Simulation summary

With DFT (LDA), we obtain for orthorhombic CdHgBr2I2 (Pmm2) a conventional cell volume (6 atoms) of 200.0 Å³ and a volume per atom of 33.33 Å³. Calculations on rhombohedral Pb5STe4 (R3m) with vdW-DF-cx yield a conventional cell volume (hexagonal axes) of 1263 Å³ and a number of formula units Z of 3. With DFT (PBEsol), we obtain for rhombohedral Hg3ZnSTe3 (R3m) a conventional cell volume (hexagonal axes) of 733.4 Å³ and a number of formula units Z of 3. With DFT (PBEsol), we obtain for orthorhombic Hf2ZrTiO8 (C222) a conventional cell volume of 320.0 Å³, a number of formula units Z of 2 and a volume per atom of 13.34 Å³. Calculations on triclinic Mn3F8 (P-1) with DFT (r2SCAN) yield a conventional cell volume of 146.5 Å³ and a number of atoms in the cell of 11. Calculations on tetragonal thallium pertechnetate (TlTcO4) (I41/a) with r2SCAN+rVV10 yield a conventional cell volume of 412.3 Å³ and a number of formula units Z of 4. Calculations on tetragonal La3Cu (P4/mmm) with PET-OMat-S (machine-learned potential) yield a conventional cell volume (4 atoms) of 121.1 Å³. Calculations on Mg2Si (Fm-3m) with hybrid DFT (HSE06) yield a conventional cell volume of 254.6 Å³ and a number of atoms in the cell of 12.